At the r2SCAN+U level, Li₄LaCu₃F₁₂ (Im3̄, no. 204) shows a Vzz at the Li nucleus of 0.06 ×10²¹ V/m², a Li quadrupolar asymmetry parameter ηQ of 0.00, a Li quadrupolar coupling magnitude of 0.058 MHz, a highest zero-field quadrupole resonance frequency of the Li nuclei of 0.029 MHz, a Vzz at the La nucleus of 0.00 ×10²¹ V/m² and a Vzz at the Cu nucleus of -7.57 ×10²¹ V/m².
According to r2SCAN+SOC, Cd₂SnCl₈ (I4̄2m, no. 121) has a ΔSO of 0.092 eV, a magnitude of the valence-band spin splitting of 0.00 meV and a magnitude of the conduction-band spin splitting of 0.00 meV.
According to PBEsol+DMFT at 600 K, Ca₇Ru₂O₁₂ (R32, no. 155) (double counting: following, bands: pbesol, kelvin: 600) has a spectral weight on magnetic ions normalised to the total at the poorer edge of the DMFT energy gap, assigned 0 if there is no gap or a broad band sets it of 49 %.
According to r2SCAN+rVV10, OsCl₂F₂ (Cmmm, no. 65) has a cell volume per atom of 17.4 A^3/atom.
According to r2SCAN+U+rVV10 shifted to the HSE06 gap, Mo₂OCl₈ (C2/m, no. 12) has a calculated absorption onset energy minus bandgap of 0.25 eV and a maximum theoretical PV efficiency for a 0.5-micrometer-thick absorber (direct absorption only) of 23.9 %.
According to r2SCAN, RaCrTeO6 (C2) has an unsigned on-site spin magnetic moment (Cr, w/ SOC) of 1.64 μ_B.
According to HSE06, a 2D sheet of HfZrS₆ (remark: doubtful) has an electron affinity (EA) of 4.61 eV.
At the HSE06 level, CuS₂O₇ (P1̄, no. 2) (pressure: 9 GPa) shows a calculated Eg of 3.93 eV.
At the r2SCAN+rVV10 level, SrVP (P4/nmm) shows a 11 component of the elastic stiffness tensor in Voigt notation of 88.3 GPa, a 12 component of the elastic stiffness tensor in Voigt notation of 35.0 GPa, a 13 component of the elastic stiffness tensor in Voigt notation of 17.2 GPa, a 33 component of the elastic stiffness tensor in Voigt notation of 57.5 GPa, a 44 component of the elastic stiffness tensor in Voigt notation of 11.7 GPa and a 66 component of the elastic stiffness tensor in Voigt notation of 54.1 GPa.
At the HSE06 level, ScCuSi (P6₃/mmc, no. 194) ((0001) in-plane biaxial strain of +1.6%) shows a cell volume per atom of 16.3 A^3/atom.
At the r2SCAN level, recoil-free γ-ray resonance absorption by europium-151 in EuAmV₂O₈ (I4̄m2, no. 119) shows a δ(Eu) relative to EuF₃ of -1.7 mm/s.
At the r2SCAN level, Zr2FeIn (P4/mmm) shows an Im ε_inter at ħω = 0.5 eV of 40, an Im ε_inter at ħω = 0.75 eV of 27, an Im ε_inter at ħω = 1 eV of 24, an Im ε_inter at ħω = 1.25 eV of 24, an Im ε_inter at ħω = 1.5 eV of 24 and an Im ε_inter at ħω = 2 eV of 25.